Compound & Space group & Theory & Conventional cell volume [Å³] & Number of formula units Z \\
\hline
Ti-Nb-Ru compound TiNb4Ru5 & No. 123 & PET-OMat-S (machine-learned potential) & 157.9 & 1 \\